Calculated properties

Compound  Symmetry  Method  Unit-cell volume [Å³]  Number of atoms in the cell  Volume per atom [Å³]
orthorhombic Cd3HgO4  Pmmm, orthorhombic  r2SCAN+D3(BJ)+SOC  105.6  8  13.20